cubic Laves phase SrAl2; PET-OMAD-S (machine-learned potential); volume of the conventional unit cell (Z = 8): 549.8 Å³; volume per atom: 22.91 Å³
tetragonal Be13C5N2 (I-4m2); r²SCAN; volume of the conventional unit cell: 270.8 Å³; number of formula units Z: 2
CrSiO3 (Pmma); rev-vdW-DF2 (remark: not the ground state); volume of the conventional unit cell (Z = 2): 122.7 Å³
Al3BN2P2 (P3m1); GGA-PBEsol; volume of the conventional unit cell (Z = 1): 104.5 Å³
cubic CaLaPdZn (F-43m); r²SCAN; volume of the conventional unit cell: 387.1 Å³; number of atoms in the cell: 16; volume per atom: 24.19 Å³
EuFe2Si2 (I4/mmm); r²SCAN; volume of the conventional unit cell: 163.1 Å³; number of formula units Z: 2; volume per atom: 16.31 Å³
monoclinic Al2NbSbO8 (Cm); MACE-MPA-0 (machine-learned potential); volume of the conventional unit cell (Z = 2): 293.5 Å³
monoclinic AuCr2RuO4 (C2/m); GGA-PBE (remark: not the ground state); volume of the conventional unit cell: 187.3 Å³; number of atoms in the cell: 16
cubic In (Im-3m); MS2; volume of the conventional unit cell (2 atoms): 51.26 Å³; volume per atom: 25.63 Å³
Ga2Al2BSb5 (R3m); r²SCAN; volume of the conventional unit cell (hexagonal axes): 809.6 Å³; number of atoms in the cell: 30; volume per atom: 26.99 Å³
trigonal Ge4SiC (P3m1); r²SCAN; volume of the conventional unit cell (Z = 1): 111.1 Å³; volume per atom: 18.51 Å³
tetragonal Lu2BiO2 (I4/mmm); SevenNet-0 (machine-learned potential); volume of the conventional unit cell: 195.9 Å³; number of formula units Z: 2; volume per atom: 19.59 Å³